DFT results

EuTcH<sub>8</sub> (europium technetium hydride) (#107)
functional: r²SCAN
mass density: 4.83 g/cc
E<sub>hull</sub> (compound itself excluded from the hull): 54 meV atom⁻¹
atomisation energy per atom: 2.93 eV per atom
Fermi-level density of states: 0.23 per eV per atom

intermetallic CeTh (#129)
functional: r²SCAN
mass density: 10.27 g/cc
E<sub>hull</sub> (compound itself excluded from the hull): 25 meV atom⁻¹
atomisation energy per atom: 4.93 eV per atom
Fermi-level density of states: 1.84 per eV per atom